DFT results

With r²SCAN, we obtain for MgO in R3m (on the lattice of ZnO) a mean nearest-neighbour distance of 1.969 angstrom and an average distance from the Mg site to its 4 nearest neighbors of 1.972 angstrom.
Calculations on a 2D sheet of SiTe in C2 (2 layers) with HSE06+D3 yield a mean nearest-neighbour distance of 2.450 angstrom, a z_max − z_min of the atomic positions of 10.99 angstrom and an average interlayer distance d of 7.053 angstrom.